DFT results

- cinnabar-type HgSe, carriers: holes, per-atom: 0.05: r2SCAN meta-GGA superconducting temperature with 0.05 holes per atom in r2SCAN 0.0 K, superconducting temperature by anisotropic theory with 0.05 holes per atom in r2SCAN 0.0 K, electron-phonon coupling λ with 0.05 holes per atom in r2SCAN 0.20, logarithmic mean energy of the phonons that couple with 0.05 holes per atom in r2SCAN 5.9 meV